At the r²SCAN+U fit to orders, Monte Carlo level, lithium pentaferrite (F-43m) (transition: Curie) shows a Curie temperature from energy mapping of 372 K. Measurements on LiFe5O8 (P4332) find a Curie temperature of 645 °C, or 918 K.
According to r²SCAN+U fit to orders, Monte Carlo, NiMnAl2O6 (R3) (transition: Curie) has a Curie temperature from energy mapping of 136 K.